{"compound": "ScMn6Ge6", "space_group": "P6/mmm, #191", "method": "RPBE", "net moment [μB/atom]": 0.90}
{"compound": "CaIrCuH6", "space_group": "R3m, #160", "method": "DFT (r2SCAN)", "net moment [μB/atom]": 0.00}
{"compound": "Ba2GdBiO6", "space_group": "R-3, #148", "method": "DFT (PBE)", "net moment [μB/atom]": 0.00}
{"compound": "3R-niobium disulfide", "space_group": "R3m, #160", "method": "DFT (r2SCAN)", "remark": "the magnetic order is undecided", "net moment [μB/atom]": 0.28}
{"compound": "ordered Zr0.5Ti0.5S3", "space_group": "Pm, #6", "method": "r2SCAN+rVV10", "net moment [μB/atom]": 0.00}
{"compound": "Y2RuGa6", "space_group": "Fm-3m, #225", "method": "rev-vdW-DF2", "net moment [μB/atom]": 0.00}
{"compound": "CsHg5Cl11", "space_group": "C2/m, #12", "method": "r2SCAN+rVV10", "net moment [μB/atom]": 0.00}
{"compound": "Zr2Ru3Sb2", "space_group": "R3m, #160", "method": "DFT (r2SCAN)", "net moment [μB/atom]": 0.00}
{"compound": "NaCl-type tin selenide", "method": "DFT (r2SCAN)", "net moment [μB/atom]": 0.00}
{"compound": "CsNa2FeF6", "space_group": "C2/m, #12", "method": "r2SCAN+U", "net moment [μB/atom]": 0.00}
{"compound": "Li3Y3PbBi2", "space_group": "P-6m2", "method": "DFT (r2SCAN)", "net moment [μB/atom]": 0.00}
{"compound": "GdPa4N5", "space_group": "P4/nmm", "method": "DFT (r2SCAN)", "remark": "the magnetic order is undecided", "net moment [μB/atom]": 0.69}
{"compound": "soluble anhydrite (calcium sulfate)", "space_group": "P6_422, #181", "method": "DFT (r2SCAN)", "net moment [μB/atom]": 0.00}
{"compound": "RbReN3Cl5", "space_group": "Immm, #71", "method": "r2SCAN+rVV10", "net moment [μB/atom]": 0.00}
{"compound": "Sr2YbPt2", "space_group": "P-3m1, #164", "method": "DFT (r2SCAN)", "net moment [μB/atom]": 0.00}
{"compound": "La2NiSnO6", "space_group": "P21/c", "system": "+1.5% biaxial strain in the (001) plane", "method": "DFT (PBE)", "net moment [μB/atom]": 0.20}
{"compound": "LuZr4Pb3Se", "space_group": "P-31m, #162", "method": "DFT (r2SCAN)", "net moment [μB/atom]": 0.06}
{"compound": "alpha-lithium magnesium nitride", "space_group": "F-43m, #216", "method": "vdW-DF3-opt2", "net moment [μB/atom]": 0.00}
{"compound": "NaSr2MnH6", "space_group": "Fm-3m, #225", "method": "DFT (r2SCAN)", "net moment [μB/atom]": 0.00}
{"compound": "Ni3O", "space_group": "P6322", "method": "DFT-LDA", "net moment [μB/atom]": 0.09}
{"compound": "Cd2SeCl2", "space_group": "P-3m1, #164", "method": "r2SCAN+rVV10", "net moment [μB/atom]": 0.00}
{"compound": "YCoC2H", "space_group": "Amm2", "method": "DFT (PBE)", "net moment [μB/atom]": 0.00}
{"compound": "RbCaSb", "space_group": "P4/nmm", "method": "r2SCAN+rVV10", "net moment [μB/atom]": 0.00}
{"compound": "ThV2Si2", "space_group": "I4/mmm, #139", "method": "DFT (r2SCAN)", "net moment [μB/atom]": 0.00}
{"compound": "CsReCl5", "space_group": "P4/mmm, #123", "method": "r2SCAN+rVV10", "net moment [μB/atom]": 0.00}
{"compound": "Ba2Sb", "space_group": "P63/mmc", "method": "r2SCAN+rVV10", "net moment [μB/atom]": 0.00}
{"compound": "LiRhZn2", "space_group": "Fm-3m", "method": "DFT (r2SCAN)", "net moment [μB/atom]": 0.00}
{"compound": "Li2BeSe2", "space_group": "Ibam, #72", "method": "r2SCAN+rVV10", "net moment [μB/atom]": 0.00}
{"compound": "Mg2Ir3As", "space_group": "P6_3/mmc, #194", "method": "DFT (r2SCAN)", "net moment [μB/atom]": 0.00}
{"compound": "Bi2CuS2Cl3", "space_group": "C2/m, #12", "method": "vdW-DF3-opt2", "net moment [μB/atom]": 0.00}
{"compound": "platinum(II) sulfate (PtSO4)", "space_group": "C2/c, #15", "method": "DFT (r2SCAN)", "net moment [μB/atom]": 0.00}
{"compound": "sodium tungstate (Na2WO4)", "space_group": "Pbcn, #60", "method": "r2SCAN+rVV10", "net moment [μB/atom]": 0.00}